Nb4VN5 (Amm2) / GGA-PBEsol / formation energy -1.30 eV/atom
trigonal ZrSnS3Te (P3m1, no. 156) / optB88-vdW / formation energy -0.94 eV/atom